Compound, Space group, Case, Theory, Result, experimental value
CsClF₆, "R-3, rhombohedral", "neutral Li at an interstitial site (Liᵢ), 24-atom simulation cell, with respect to the elemental phases", HSE, defect formation enthalpy ΔHf -4.73 eV, -
SrAg2Al, R-3m, -, r²SCAN, unscreened free-electron (Drude) plasma energy 6.03 eV; minimum Drude plasma frequency over polarization directions 3.06 eV; lowest plasmon excitation energy 3.18 eV; optical transparency window width ΔE above the plasmon 0.00 eV; localized surface plasmon resonance quality factor −ε1/ε2 at 633 nm 1.6; absorptance averaged over the solar spectrum in the opaque limit 30 %, -
Y₂Ti₂O₇, "Cmc2₁, orthorhombic", -, r²SCAN, E above hull 61 meV per atom; cohesion energy 7.00 eV atom⁻¹; ρ 4.93 g/cm³, Y2Ti2O7 (Fd-3m): density 5030 kg/m³
K₂PmSmSe₄, "P2/m, monoclinic", -, r2SCAN+rVV10, CBM effective mass 0.54 m_0, -
Sr₂Ir₅Zn₁₂, "R-3m, rhombohedral", -, r²SCAN, EFG tensor eigenvalue Vzz for Sr -0.82 ×10²¹ V/m²; Sr quadrupolar asymmetry parameter ηQ 0.00; Sr quadrupolar coupling constant CQ (absolute value) 6.03 MHz; position of the highest-frequency peak in the strontium NQR spectrum 1.01 MHz, -
Cd2B2O5, P-1, "Mn on Cd's site, site 2i at 0.25 0.78 0.63", r2SCAN with HSE06 band edges, (1+/2+) thermodynamic transition level above the valence band edge 0.91 eV; (1+/2+) thermodynamic transition level below the conduction band edge 3.44 eV; (0/1+) thermodynamic transition level above the valence band edge 2.29 eV; (0/1+) thermodynamic transition level below the conduction band edge 2.07 eV, -
Y₄PdGe₈, "Pmm2, orthorhombic", -, r²SCAN, interband contribution to ε2 at 3 eV 13; interband contribution to ε2 at 5 eV 9.6, -
LaPdCuGa, "R3m, rhombohedral", -, r²SCAN, V/N 20.3 A^3/atom, -
CeFeGe3, I4mm, "+2% uniaxial strain along [001], other dimensions held", r²SCAN, average distance from each atom to its closest neighbor 2.441 Å; min. Ge–1NN distance 2.259 Å; longest Ge–neighbour distance in the first coordination sphere 2.317 Å, -
BaGeF₆, "R-3m, rhombohedral", -, HSE, calculated bandgap energy 8.65 eV, -
GaAlSb2, P-4m2, -, r2SCAN+rVV10 shifted to the HSE06 gap, index of refraction at 589 nm for light polarized perpendicular to the c-axis 4.20; refractive index nc at 589 nm 4.23, -
La₂NiGe₃, "Pmm2, orthorhombic", -, r²SCAN, number of 4s electrons per germanium atom in filled states 1.3; centroid of the occupied Ge 4s PDOS (EF = 0) -8.87 eV; number of 4p electrons per germanium atom in filled states 2.8; centroid of the occupied Ge 4p PDOS (EF = 0) -2.92 eV, -